GeAsP (No. 4)
functional: r²SCAN+rVV10
energy of formation: -0.01 eV/atom

Ba3Ti2O7 (No. 139), holes
functional: r²SCAN+SOC
Seebeck coefficient at 600 K (doping 1e+18 per cm³): 860 μV/K
Seebeck coefficient at 600 K (doping 1e+19 per cm³): 662 μV/K
Seebeck coefficient at 600 K (doping 1e+20 per cm³): 464 μV/K
Seebeck coefficient at 600 K (doping 1e+21 per cm³): 264 μV/K

ScZrCoZn (No. 99)
functional: r²SCAN
lattice constant a: 3.247 Å
lattice constant c: 6.582 Å
density: 6.235 g/cm³
mean distance to the nearest neighbour: 2.791 Å
mean distance from Co to its 8 nearest neighbours: 2.775 Å

2H-MoSe2, missing Se atom
functional: r²SCAN+rVV10 with HSE06 band edges
remark: The perfect crystal gains by a distortion that a defect or a carrier set off in another calculation, so it is probably unstable at 0 K, and these numbers are for the undistorted form
zero phonon line (hole capture at charge -1): 0.99 eV
relaxation energy (hole capture at charge -1): 0.08 eV
emission peak if radiative (hole capture at charge -1): 0.91 eV
emission width at 300 K (hole capture at charge -1): 0.15 eV

low-temperature clinopyroxene LiVSi2O6
functional: HSE
calculated least direct gap: 3.42 eV

La2Rh4Bi3Sb (P-4m2)
functional: r²SCAN
magnetisation: 0.048 T
spin polarisation at Fermi level: 1 %

Ca4PtGa3 (No. 25)
functional: PBEsol+SOC
resistivity rise at 300 K: 0.35 % per K
resistivity at 77 K: 9.8 μΩ cm
resistivity of 8nm wire along best of three axes at 300 K: 45 μΩ cm
current weighted mean free path at 300 K: 4.6 nm
Drude lifetime at 300 K: 8.9 fs
electronic thermal conductivity by Wiedemann Franz at 300 K: 15 W/(m K)

cubic BAs, Si substituting for As next to a missing B atom
functional: HSE
binding energy (positive if they attract) (Si_As(-1) + v_B(0) + h⁺ → Si_As–v_B(0)): 1.05 eV
binding energy (positive if they attract) (Si_As(-1) + v_B(0) → Si_As–v_B(-1)): 0.39 eV
binding energy (positive if they attract) (Si_As(-1) + v_B(-1) → Si_As–v_B(-2)): 0.13 eV

Mn5Cr(PO4)6 (No. 1)
functional: r²SCAN+U
elastic constant (C24): 0.3 GPa
elastic constant (C25): 2.4 GPa
elastic constant (C26): 12.2 GPa
elastic constant (C34): 6.2 GPa
elastic constant (C35): 6.5 GPa
elastic constant (C36): -0.1 GPa

Ba2InTaO6 (Fm-3m), neutral O vacancy, O-rich
functional: r²SCAN
unrelaxed formation energy: 6.18 eV
change of net moment: 0.0 μB

Co2CuSn4 (No. 12)
functional: HSE12s
calculated band gap: 0.00 eV

La2IrRu2Ni (No. 12)
functional: GGA-PBEsol
volume: 17.7 Å³/atom

(001) InCrO4F surface (No. 12), F-terminated, with InO2 beneath
functional: r²SCAN
outer atoms move out from slab middle (F): 0.46 Å

NbRh4Ga3 (No. 51)
functional: r²SCAN
permittivity at 633 nm (ε1): 6.0
permittivity at 633 nm (ε2): 19

VMn3 (No. 221)
functional: WC
remark: without LO-TO splitting
top optical phonon: 372 cm-1

Rb3VO(CO3)(O2)2 (No. 8), at a temperature of 300 K
functional: r²SCAN
lattice thermal conductivity (a): 0.67 W/(m K)
lattice thermal conductivity (b): 0.75 W/(m K)
lattice thermal conductivity (c): 0.89 W/(m K)

NiTiTeO6 (R3)
functional: r²SCAN+U
volume: 11.2 Å³/atom

MnTa2Se6 (No. 12)
functional: r²SCAN+SOC
orbital moments (spins along b, Ta): -0.022 μB

PbTaNO2 (No. 99)
functional: HISS+SOC
remark: without LO-TO splitting
top optical phonon: 781 cm-1

LiHfNO (No. 59)
functional: DFT-LDA
calculated band gap: 1.83 eV

Sr2CuFeO3S (P4/nmm)
functional: r²SCAN
electrons per atom (filled shells, Cu 3d): 9.8
band centre from the valence band top (filled shells, Cu 3d): -2.03 eV
electrons per atom (filled shells, Fe 3d): 5.9
band centre from the valence band top (filled shells, Fe 3d): -4.92 eV
electrons per atom (filled shells, O 2p): 5.2
band centre from the valence band top (filled shells, O 2p): -3.82 eV

Ca2NiPdZn (No. 44)
functional: r²SCAN
width of hyperbolic range: 0.00 eV
mean interband ε2 from 800 to 2500 nm: 25

(10-11) BeO surface (No. 176), BeO-terminated, with BeO and BeO beneath
functional: r²SCAN
outer atoms move out from slab middle (Be): -0.29 Å
outer atoms move out from slab middle (O): -0.08 Å

Nb6Sn5 (Immm), (100) surface
functional: r²SCAN
work function: 3.99 eV

Sr2Ni(SeO3)2Cl2 (No. 14)
functional: r²SCAN+U
elastic constant (C11): 124 GPa
elastic constant (C12): 40.4 GPa
elastic constant (C13): 44.4 GPa
elastic constant (C22): 85.8 GPa
elastic constant (C23): 46.3 GPa
elastic constant (C33): 73.4 GPa

MnFe2CuN (No. 123)
functional: r²SCAN
mean Bader charge (Mn): 0.84 e
mean Bader charge (Fe): 0.60 e
mean Bader charge (Cu): -0.41 e
mean Bader charge (N): -1.61 e

SrCa2PbCl8 (No. 10)
functional: r²SCAN+rVV10
energy of formation: -2.46 eV/atom

TeSe2 (No. 166), holes
functional: HSE06+SOC
Seebeck coefficient at 900 K (doping 1e+18 per cm³): -51 μV/K
Seebeck coefficient at 900 K (doping 1e+19 per cm³): 61 μV/K
Seebeck coefficient at 900 K (doping 1e+20 per cm³): 323 μV/K
Seebeck coefficient at 900 K (doping 1e+21 per cm³): 169 μV/K

Zr4RhGa (No. 97)
functional: r²SCAN
electrons per atom (filled shells, Zr 4d): 3.0
band centre from the Fermi level (filled shells, Zr 4d): -1.46 eV
electrons per atom (filled shells, Rh 4d): 8.3
band centre from the Fermi level (filled shells, Rh 4d): -3.07 eV
electrons per atom (filled shells, Ga 4s): 1.1
band centre from the Fermi level (filled shells, Ga 4s): -6.87 eV

K2CuNbS4 (Fddd)
functional: r²SCAN+rVV10
bulk modulus: 25 GPa

Y2CoRu3 (No. 166)
functional: r²SCAN
energy of formation: -0.26 eV/atom

YZrSiO4(PO4) (No. 119)
functional: r²SCAN
volume: 11.4 Å³/atom